DFT results

Na2Ga2O(BO3)2 [Ama2] / HSE / net moment: 0.00 μB per atom
LiRhGa2 [Fm-3m] / LDA / density of states within about 0.2 eV of the Fermi level: 0.367 states/eV per atom / mean Fermi velocity: 8.468 10⁵ m/s
Li2Sn5 [P4/mbm] / GGA-PBE / net moment: 0.00 μB per atom
beta-Ti3Au [Pm-3n] / r²SCAN / density: 8.61 g/cm³ / energy above competing phases: -109 meV/atom / cohesive energy: 4.75 eV/atom / states at Fermi level: 0.86 per eV per atom
Ba3PN [Pm-3m] / r²SCAN+rVV10 / net moment: 0.00 μB per atom
delafossite AgLuO2 / r²SCAN / energy of formation: -2.46 eV per atom
Li4FeAuCl8 [Cmmm] / r²SCAN+U / calculated least direct gap: 1.43 eV
YTa4C5 [I4/m] / r²SCAN / net moment: 0.00 μB per atom